DFT results

compound  space group  case  measured  method  remark  result
V2Pt3  Immm  +1.5% biaxial strain in the (100) plane  -  DFT (r2SCAN)  -  cell volume per atom 15 Å³ per atom
HfTeS4  C2/m  -  -  r2SCAN+rVV10  -  single-crystal elastic constant C11 38.7 GPa; single-crystal elastic constant C12 9.9 GPa; single-crystal elastic constant C13 31.4 GPa; single-crystal elastic constant C22 131 GPa; single-crystal elastic constant C23 27.0 GPa; single-crystal elastic constant C33 89.3 GPa
SrCaMgSi2O7  P21  -  -  DFT (r2SCAN)  -  slope of Eg versus pressure 44.5 meV/GPa; calculated ∂Eg/∂(ln V) -4.13 eV; calculated volume deformation potential of the minimum direct band gap -4.02 eV; modulus of hydrostatic compression 92.8 GPa
o-hafnia  Pca21  La-vacancy pair (La_{Hf}–v_{O})  -  DFT (r2SCAN)  -  (+1/+2) defect level above the top of the valence band -0.20 eV; (0/+1) defect level above the top of the valence band 3.16 eV; (-1/0) defect level above the top of the valence band 3.86 eV; (-3/-1) defect level above the top of the valence band 4.56 eV
CaFe2Ti2(PO4)6  R3  -  -  r2SCAN+U  -  single-crystal elastic constant C15 0.0 GPa
Sc2MgIr4Ga  P4/mmm  -  -  DFT (r2SCAN)  -  formation energy per atom -0.8 eV/atom
CuHg(SeO3)2  P21/c  -  -  BEEF-vdW  -  calculated E_gap 1.0 eV
YCo3Cu2  P6/mmm  -  -  DFT (r2SCAN)  -  total magnetic moment per atom 0.0 μB per atom
fcc Pd(111) on a hexagonal MoTe2(0001) substrate  -  -  -  r2SCAN+rVV10  this method failed a lab check: work of separation  work of separation 1.55 J/m2
Mg5Pt4Zn4  I4/m  -  -  DFT (r2SCAN)  -  single-crystal elastic constant C11 124 GPa; single-crystal elastic constant C12 88.2 GPa; single-crystal elastic constant C13 85.6 GPa; single-crystal elastic constant C33 120 GPa; single-crystal elastic constant C44 38.9 GPa; single-crystal elastic constant C66 33.5 GPa
MgLa2ZrO  P4/mmm  -  -  AM05  -  density of states within about 0.4 eV of the Fermi energy 0.918 states/eV per atom
CoPd2NiSi4  Pm  -  -  DFT (LDA)  -  density of states within about 0.2 eV of the Fermi energy 0.257 states/eV per atom
sapphire (aluminum oxide)  -  N-vacancy pair (N_{O}–v_{Al})  -  hybrid DFT (HSE06)  N_O–v_Al can rearrange into a lower defect  metastable (+3/+4) defect level above the top of the valence band 1.51 eV; metastable (+3/+4) defect level below the bottom of the conduction band 6.60 eV; metastable (-2/-1) defect level above the top of the valence band 3.15 eV; metastable (-2/-1) defect level below the bottom of the conduction band 4.95 eV; metastable (-3/-2) defect level above the top of the valence band 2.89 eV; metastable (-3/-2) defect level below the bottom of the conduction band 5.22 eV
Ca2AgAu3Ge4  P-4m2  -  -  DFT (r2SCAN)  -  hyperbolic window width 0.00 eV; mean imaginary dielectric constant ε₂ due to interband transitions at wavelengths of 800 to 2500 nm 34
ordered Ba0.5Ca0.5O2  Pca21  -  -  DFT (r2SCAN)  -  calculated smallest direct band-gap energy Eg,dir 3.06 eV
LaTiTe3  C2/m  -  -  r2SCAN+rVV10  -  site-projected magnetic moment of Ti 0.86 Bohr magnetons
Li4AlCr3O8  P-1  -  -  r2SCAN+U  -  valence-band separation Ev1 − Ev2 within the VBM spin channel 0.14 eV
TiMo6Te6  C2/m  double counting: fixed, bands: r2scan, kelvin: 600  -  r2SCAN+DMFT at 600 K with a fixed double counting  -  spectral weight on magnetic ions normalised to the total at the poorer edge of the DMFT energy gap, assigned 0 if there is no gap or a broad band sets it 0.00 %
TiAgAu2  P4/mmm  -  -  DFT (r2SCAN)  -  formation energy per atom -0.3 eV/atom
titanium tantalum oxide glass (Ta/(Ti+Ta) = 0.4)  -  -  -  DFT (r2SCAN)  a learned potential made the glass  static relative permittivity εr 23.527
Rb6OSI2  Fm-3m  -  -  r2SCAN+rVV10  -  nearest-neighbour Rb–O distance 2.72 Å; nearest-neighbour Rb–S distance 3.12 Å; nearest-neighbour Rb–I distance 4.14 Å
Zr3AlN  Cmcm  2p3/2 core orbital of aluminum  -  hybrid DFT (HSE06)  -  binding energy with respect to EF 71.55 eV
Ta3W3B4  Amm2  -  -  DFT (r2SCAN)  -  interband contribution to ε2 at 3 eV 19; interband contribution to ε2 at 5 eV 14
La2NpO6  C2/m  -  -  r2SCAN+U  -  formation energy per atom -3.5 eV/atom
ZnSe/Ge heterojunction, coherently strained to (110)-oriented Ge  -  -  the interface of Ge with ZnSe: conduction band offset 0.51 eV (ZnSe's edge is the higher, average of several measurements, amorphous and crystalline Ge, photoemission)  HSE06 with spin–orbit coupling  this method failed a lab check: barrier for electrons  conduction band offset ΔEc (positive if lower in the first layer) -0.0480 eV
uranium oxysulfide  P213  -  UOS (tetragonal, P4/nmm): density 9.644 g/cm³  DFT (r2SCAN)  -  cohesive energy 6.55 eV/atom; density ρ 8.48 g/cm^3
MnFeNi4Cu2N2  I4/mmm  -  -  r2SCAN+rVV10  not the ground state  total magnetic moment per atom 0.7 μB per atom
Li2SnSe3  Cc  Se vacancy, site 4a at 0.12 0.1 0.37, in the growth that favours it most  -  r2SCAN+rVV10 with HSE06 band edges  further charges may be stable  E_form (EF at midgap) 0.89 eV
Sr4Bi3  I-43d  -  -  r2SCAN+rVV10  -  absolute value of the nuclear quadrupole coupling constant of bismuth 114 MHz; highest zero-field quadrupole resonance frequency of the Bi nuclei 19.0 MHz
C2H6MnO6S  Fddd  -  -  r2SCAN+U+rVV10  -  single-crystal elastic constant C44 23.3 GPa; single-crystal elastic constant C55 16.5 GPa; single-crystal elastic constant C66 15.4 GPa
CaSn(BO3)2  R-3  Be at the B position, in the growth that favours it most  -  r2SCAN with HSE06 band edges  -  E_form (EF at midgap) 1.01 eV
Hg2MnTe3  P3m1  -  -  hybrid DFT (HSE06)  -  calculated E_gap 0.7 eV